Computed values

Y3Te2 (Pnma)
functional: r²SCAN, from the Fermi surface
average Drude plasma frequency: 1.89 eV

Sc$_{3}$Y (Cmcm, orthorhombic)
functional: r²SCAN, from the Fermi surface
average Drude plasma frequency: 1.40 eV

tetragonal Pt$_{2}$Si
functional: r²SCAN, from the Fermi surface
average Drude plasma frequency: 7.36 eV

PdSrP (P6$_{3}$/mmc, hexagonal)
functional: r²SCAN, from the Fermi surface
average Drude plasma frequency: 4.81 eV